Simulation summary

r2SCAN+rVV10 gives NiGeS₃ (P-31m, trigonal) a volume of the unit cell of 187.8 Å³, a number of formula units Z of 2 and a volume per atom of 18.78 Å³.

r2SCANh gives W₂₄N₄₇Cl (P1, triclinic) a volume of the unit cell (Z = 1) of 1440 Å³.

HSE06 predicts that LaAg2In2 (Fmmm) has a volume of the unit cell (Z = 4) of 498.8 Å³.

PET-OMAD-S (machine-learned potential) gives Ag₂Bi (R-3m, rhombohedral) a volume of the unit cell (hexagonal axes) of 193.1 Å³, a number of formula units Z of 3 and a volume per atom of 21.46 Å³.

r2SCAN gives NaHg₃ (P6₃/mmc, hexagonal) a volume of the unit cell (8 atoms) of 195.2 Å³.

r2SCAN gives Mn₅Ga₃ (P4/mmm, tetragonal) a volume of the unit cell of 115.8 Å³ and a number of formula units Z of 1.

r2SCAN gives Li₂MgGe₃ (P2/m, monoclinic) a volume of the unit cell (6 atoms) of 100.7 Å³.

LDA predicts that Cu₂GaBSe₄ (I-4, tetragonal) has a volume of the unit cell (Z = 2) of 295.7 Å³.

r2SCAN predicts that NbV₃Pd₈ (C2/m, monoclinic) has a volume of the unit cell of 347.8 Å³ and a number of formula units Z of 2.

rev-vdW-DF2 predicts that ScGe2SbTe5 (P3m1) has a volume of the unit cell of 262.4 Å³ and a number of formula units Z of 1.

HSE06 gives HfZr₃O₈ (P422, tetragonal) a volume of the unit cell of 132.2 Å³, a number of atoms in the cell of 12 and a volume per atom of 11.01 Å³.

r2SCAN gives Ni2GaAl2 (P-3m1) a volume of the unit cell of 67.75 Å³, a number of formula units Z of 1 and a volume per atom of 13.55 Å³.

PBEsol gives MgCd₃Hf₄N₈ (C2, monoclinic) a volume of the unit cell of 477.6 Å³, a number of formula units Z of 2 and a volume per atom of 14.93 Å³.

r2SCAN predicts that MgCuP (F-43m, cubic) has a volume of the unit cell of 194.3 Å³ and a number of formula units Z of 4.

r2SCAN gives ScTi2Sn (Cmcm) a volume of the unit cell (Z = 4) of 328.5 Å³.

HSE06 predicts that BaIn₂Te₂Se₂ (C2, monoclinic) has a volume of the unit cell (Z = 2) of 493.0 Å³.

r2SCAN predicts that Rh₂CoSb (I4/mmm, tetragonal) has a volume of the unit cell of 116.5 Å³ and a number of atoms in the cell of 8.

r2SCAN gives LiMgH₃ (R3c, rhombohedral) a volume of the unit cell (hexagonal axes, Z = 6) of 280.8 Å³.

r2SCAN gives Sc7TiB16 (P6/mmm) a volume of the unit cell of 236.2 Å³ and a number of atoms in the cell of 24.

PBEsol predicts that SrCaRu₂O₆ (Imm2, orthorhombic) has a volume of the unit cell of 232.5 Å³, a number of formula units Z of 2 and a volume per atom of 11.62 Å³.

r2SCAN predicts that Ta3GaSi (Cmmm) has a volume of the unit cell (Z = 4) of 320.0 Å³.

PBE predicts that TiNb₂Ru₃ (P4/mmm, tetragonal) has a volume of the unit cell of 92.98 Å³ and a number of formula units Z of 1.

r2SCAN predicts that Cs₂NaFeI₆ (P-3m1, trigonal) has a volume of the unit cell (10 atoms) of 433.5 Å³.

r2SCAN gives Fe₃Te₄ (R-3, rhombohedral) a volume of the unit cell (hexagonal axes, Z = 6) of 980.7 Å³.